* RhSbAs [P21/c, monoclinic]: ensemble Monte Carlo (on r²SCAN's valleys corrected by HSE06) percentage fall in electron velocity from its maximum on doubling the field 14 %, peak electron drift velocity 0.75 10⁷ cm/s, field strength at which the electron drift velocity rises to 90% of its maximum 14 kV/cm, μ_e along the field (Monte Carlo) 710 cm2/V·s, electron ⟨E⟩ at 100 kV/cm 0.233 eV, mean electron velocity over the first 50 nm of travel (E = 100 kV/cm) 0.81 10⁷ cm/s